DFT results

At the r2SCAN meta-GGA level, Y3Ag4Sn4 [Immm] shows a cell volume V of 510.6 Å³ and a number of atoms in the cell of 22.
At the r2SCAN+rVV10 level, RbScSe2 [R-3m] shows a cell volume V (hexagonal axes, 12 atoms) of 325.3 Å³.
At the r2SCAN meta-GGA level, Au2SbSe [R-3m] shows a cell volume V (hexagonal axes, 12 atoms) of 260.8 Å³.
According to SCAN, K2SnNbO6 [Fm-3m] has a cell volume V of 533.2 Å³ and a number of formula units Z of 4.
At the r2SCAN meta-GGA level, CoPt6Al [P4/mmm] shows a cell volume V (8 atoms) of 117.0 Å³.
According to r2SCAN meta-GGA, ScGaAs2 [Cmc21] has a cell volume V of 351.7 Å³ and a number of atoms in the cell of 16.
According to r2SCAN0, Ag8Bi7VF32 [I4/mmm] has a cell volume V (Z = 2) of 1403 Å³.
At the r2SCAN+rVV10 level, SrPb3S4 [Pm-3m] shows a cell volume V (Z = 1) of 211.6 Å³.
According to SevenNet-l3i5 (machine-learned potential), zinc sulphide (ZnS) [Cm] has a cell volume V of 324.1 Å³, a number of formula units Z of 8 and a volume per atom of 20.25 Å³.
At the optB88-vdW level, rock salt strontium selenide shows a cell volume V of 247.0 Å³, a number of atoms in the cell of 8 and a volume per atom of 30.88 Å³.
According to r2SCAN meta-GGA, PbBiGaTe4 [I-4m2] has a cell volume V of 483.9 Å³ and a number of atoms in the cell of 14.
At the r2SCANh level, Li3B13N14 [P21] shows a cell volume V (60 atoms) of 586.2 Å³ and a volume per atom of 9.770 Å³.
According to r2SCAN meta-GGA, LuRhF8 [Cccm] has a cell volume V (40 atoms) of 590.4 Å³.
According to DFT (PBEsol), CoNi2P [I-4] has a cell volume V (32 atoms) of 332.2 Å³.
At the r2SCAN+SOC level, tin(IV) sulfide (SnS2) [P21] shows a cell volume V of 359.5 Å³ and a number of formula units Z of 4.
According to r2SCAN meta-GGA, ordered Hg0.5Zn0.5 [P4/mmm] has a cell volume V (2 atoms) of 38.90 Å³.